compound	space group	theory	result
Al6InAg2Ca3	R-3m, no. 166	r²SCAN	states at the Fermi level per eV per atom of its element (Ca 3d) 0.42; states at the Fermi level per eV per atom of its element (Ag 4d) 0.046; states at the Fermi level per eV per atom of its element (In 5s) 0.065; states at the Fermi level per eV per atom of its element (In 5p) 0.25; states at the Fermi level per eV per atom of its element (Al 3p) 0.35
RhY2Te	R3m, no. 160	r²SCAN+rVV10	states at the Fermi level per eV per atom of its element (Y 4d) 0.78; states at the Fermi level per eV per atom of its element (Rh 4d) 0.22; states at the Fermi level per eV per atom of its element (Te 5s) 0.024; states at the Fermi level per eV per atom of its element (Te 5p) 0.12
Ta6Nb	R-3	r²SCAN	states at the Fermi level per eV per atom of its element (Ta 5d) 1.06; states at the Fermi level per eV per atom of its element (Nb 4d) 1.03
BaSrPt2As2	P-3m1	r²SCAN+rVV10	states at the Fermi level per eV per atom of its element (Ba 5d) 0.34; states at the Fermi level per eV per atom of its element (Sr 4d) 0.32; states at the Fermi level per eV per atom of its element (Pt 5d) 0.72; states at the Fermi level per eV per atom of its element (As 4s) 0.030; states at the Fermi level per eV per atom of its element (As 4p) 0.93
Al2Ga2Ba	I4/mmm, no. 139	r²SCAN	states at the Fermi level per eV per atom of its element (Ba 5d) 0.21; states at the Fermi level per eV per atom of its element (Ga 4s) 0.072; states at the Fermi level per eV per atom of its element (Ga 4p) 0.26; states at the Fermi level per eV per atom of its element (Al 3p) 0.24
Rh4CrTi5	P4/mmm, no. 123	r²SCAN	states at the Fermi level per eV per atom of its element (Ti 3d) 0.91; states at the Fermi level per eV per atom of its element (Cr 3d) 0.62; states at the Fermi level per eV per atom of its element (Rh 4d) 0.63
In9Rh4Mg11	Cmmm, no. 65	r²SCAN	states at the Fermi level per eV per atom of its element (Rh 4d) 0.60; states at the Fermi level per eV per atom of its element (In 5s) 0.093; states at the Fermi level per eV per atom of its element (In 5p) 0.48
Ni12Cr3Ti	P4/mmm, no. 123	r²SCAN	states at the Fermi level per eV per atom of its element (Ti 3d) 0.20; states at the Fermi level per eV per atom of its element (Cr 3d) 1.15; states at the Fermi level per eV per atom of its element (Ni 3d) 0.74
La8Sn3Bi3	C2	r²SCAN+rVV10	states at the Fermi level per eV per atom of its element (La 5d) 1.14; states at the Fermi level per eV per atom of its element (La 4f) 0.10; states at the Fermi level per eV per atom of its element (Sn 5s) 0.009; states at the Fermi level per eV per atom of its element (Sn 5p) 0.15; states at the Fermi level per eV per atom of its element (Bi 6s) 0.009; states at the Fermi level per eV per atom of its element (Bi 6p) 0.11
TaV2Se2S4	P3m1	r²SCAN+rVV10	states at the Fermi level per eV per atom of its element (Ta 5d) 0.77; states at the Fermi level per eV per atom of its element (V 3d) 0.26; states at the Fermi level per eV per atom of its element (Se 4p) 0.16; states at the Fermi level per eV per atom of its element (S 3p) 0.018
Al2Rh3Mg	P-3m1, no. 164	r²SCAN	states at the Fermi level per eV per atom of its element (Rh 4d) 0.28; states at the Fermi level per eV per atom of its element (Al 3p) 0.12
Sc2HfZn8	C2/m	r²SCAN	states at the Fermi level per eV per atom of its element (Sc 3d) 0.81; states at the Fermi level per eV per atom of its element (Hf 5d) 1.52; states at the Fermi level per eV per atom of its element (Zn 3d) 0.013